- NaFeAsO4 (R-3): PBE+U (remark: another spin order may be lower) total spin moment per formula unit 4.00 μB